Simulation summary

Formula; Space group; Case; Method; Remark; FWHM at 300 K of the luminescence from hole capture by a centre of charge 0 [eV]
CaSc2TiO6 (calcium scandium titanium oxide); R3; Zr at the Sc position, position 3a, x/a = 0, y/b = 0, z/c = 0.22; r2SCAN with HSE06 band edges; further charges may be stable; 0.67